Computed values

Task: estimate the r²SCAN result for ZrNb₂N (space group #129).
Answer: perceptual lightness L* 81, colour parameter a* 0.00, CIELAB b* (+ yellow, − blue) 7 and CIE 1976 a,b chroma 7

Q: What does SevenNet-l3i5 (machine-learned potential) give for HfZr₂TiS₄O₄ (space group #5)?
A: The ΔHf is -2.1 eV/atom.

Q: What does r²SCAN give for WNi6Cu (space group P4/mmm)?
A: The W-5d N(EF) per eV per W atom is 0.36, the Ni-3d N(EF) per eV per Ni atom is 0.62 and the Cu-3d N(EF) per eV per Cu atom is 0.29.

Task: estimate the r2SCAN + SOC result for SrYAgTe₂Se (space group #63).
Answer: SOC-induced valence-band spin splitting 0.00 meV, linear spin-splitting coefficient for holes 0.00 eV Å, conduction band spin-splitting energy 0.00 meV and conduction band spin splitting parameter αc 0.00 eV Å

Task: estimate the r2SCAN+rVV10 result for LaBr₃ (space group #63).
Answer: La 5d orbital occupancy per atom 1.6, La 4f orbital occupancy per atom 0.2, barycentre of the filled part of the La 4f band referenced to the valence band edge Ev -1.37 eV, Br 4p orbital occupancy per atom 5.4 and barycentre of the filled part of the Br 4p band referenced to the valence band edge Ev -1.75 eV

Q: What does r2SCAN+U shifted to the HSE06 gap give for Sr₂CrSnO₆ (space group #12)?
A: The calculated absorption onset relative to the band gap is 0.32 eV, the absorption threshold for vertical transitions at α = 10 μm⁻¹ is 3.30 eV, the α at 589 nm (direct transitions only) is 0.027 per μm and the ideal solar cell efficiency for a 0.5 μm thick absorber with direct absorption only is 12.1 %.

Task: estimate the r2SCAN + SOC result for Pb₃(XeF₂)₁₁(PF₆)₆ (space group #12).
Answer: band gap Eg including spin-orbit coupling (r2SCAN) 3.20 eV

Task: estimate the r²SCAN result for Gd₂Zn₂SbAsO₂ (space group #99).
Answer: electric field gradient Vzz at O -0.25 ×10²¹ V/m², EFG asymmetry parameter η at the O site 0.33, magnitude of CQ(O) 0.158 MHz and O NQR frequency ν_NQR (highest line) 0.046 MHz

Task: estimate the GGA-PBEsol result for Sc4GeN3 (space group P63/mmc).
Answer: elastic constant C33 312.1 GPa, elastic constant C44 115.4 GPa and ν (Hill average) 0.205

Task: estimate the r2SCAN with HSE06 band edges result for Gd on the Zr site in zircon-type ZrSiO₄ (remark: further charges may be stable; 4f levels left out).
Answer: (0/−1) CTL above the VBM 0.80 eV and (0/−1) CTL below the CBM 5.64 eV

Task: estimate the HSE result for Te on Si's site next to interstitial O in diamond cubic Si (space group Fd-3m).
Answer: (+2/+1) CTL above the VBM 0.78 eV, (+2/+1) CTL below the CBM 0.36 eV, (+1/0) CTL above the VBM 1.05 eV and (+1/0) CTL below the CBM 0.09 eV

Task: estimate the r²SCAN result for Zr₂Ru₄SnGe (space group #166).
Answer: bulk modulus B 215 GPa

Q: What does HSE give for ordered Ge₀.₅Si₀.₅C (space group #115) (+2% biaxial strain parallel to (001))?
A: The calculated smallest direct gap is 2.569 eV.

Task: estimate the r²SCAN result for Mg₅Sb₄ (space group #64).
Answer: optical absorption per unit volume of a small spherical particle in water between 400 and 700 nm 8.3 μm²/μm³ and optical absorption per unit volume of a small spherical particle in water between 700 and 1350 nm 3.0 μm²/μm³

Task: estimate the BLYP result for CeRhAs (space group Pnma).
Answer: net spin moment 0.0 μ_B/atom

Q: What does r²SCAN give for PdPtSi₂ (space group #11)?
A: The calculated density is 9.94 g/cc, the energy relative to the most stable decomposition products is -8 meV per atom, the cohesive energy per atom is 5.39 eV/atom and the density of states at the Fermi level is 0.24 per eV per atom.

Task: estimate the HSE result for GaAl₈N₉ (space group #156).
Answer: calculated electronic band gap 5.3 eV

Q: What does HSE give for RbNa₂MnCl₆ (space group #1)?
A: The size of the largest magnetic moment inside any manganese atomic sphere is 3.77 μ_B.

Q: What does r²SCAN give for Fe₂ZnAl₃ (space group #123)?
A: The imaginary dielectric function ε2 (interband only) at 3 eV is 16 and the imaginary dielectric function ε2 (interband only) at 5 eV is 10.

Task: estimate the r2SCAN with HSE06 band edges result for an AuSn contact on SiGe(100) (remark: this method failed its lab check).
Answer: Schottky barrier to the conduction band 0.79 eV and Schottky barrier to the valence band 0.25 eV

Task: estimate the GGA-PBEsol result for TiMoPd₄ (space group #12) (remark: without LO-TO splitting).
Answer: highest optical phonon frequency at Γ 241 cm^-1

Task: estimate the r2SCAN+U result for HgCrF₅ (space group #15).
Answer: electron mass in a direction 3° away from the perpendicular to the b–c plane 0.51 m₀, effective electron mass in the b direction 0.85 m₀ and effective mass of electrons at an angle of 3° to the crystallographic c axis 0.90 m₀

Q: What does GGA-PBEsol give for Ga₂AlInAs₃Sb (space group #8) (-1% biaxial strain parallel to (100)) (remark: without LO-TO splitting)?
A: The highest optical phonon frequency at Γ is 362 cm^-1.

Q: What does r²SCAN give for SrAl₂O(BO₃)₂ (space group #167) (300 K)?
A: The κ-weighted median phonon speed is 2.8 km s⁻¹.